Calculated properties

LDA run on K4H2ClBr in P2/m, no. 10, at 4 GPa finished: theoretical bandgap = 3.80 eV